Computed values

Compound & Symmetry & Case & Theory & Average isomer shift relative to InSb [mm/s] \\
\hline
Ti$_{3}$Ni$_{4}$Sb$_{4}$ & I$\bar{4}$2m & antimony-121 Mössbauer spectra & r2SCAN meta-GGA & 2.26 \\